Calculated properties

| formula | space group | system | method | result |
|---|---|---|---|---|
| W$_{2}$Ni$_{3}$Ir$_{4}$ | No. 12 | - | r2SCAN | formation enthalpy -0.19 eV/atom |
| Na$_{2}$CrF$_{4}$ | No. 14 | - | r2SCAN+U | bulk modulus K 51 GPa |
| CaV$_{2}$Ir$_{2}$ | No. 139 | - | r2SCAN | N(E$_{F}$) including spin-orbit coupling 0.61 per eV per atom; E$_{coh}$ with spin-orbit coupling 5.33 eV/atom |
| Sr2ScAlO5 | Cmc21 | at 600 K | r2SCAN | median heat-carrier speed in the most thermally conductive direction 2.3 km/s; τ$_{median}$ of heat carriers along the axis of largest κ 1.5 ps |